DFT results

crystal; functional; electron Frohlich coupling; electron polaron binding [meV]; electron polaron mass [m_e]; hole Frohlich coupling; mean longitudinal polar phonon [meV]
cation-ordered rock-salt trilithium niobate; r2SCAN meta-GGA; 3.75; 323; 4.3; 6.99; 82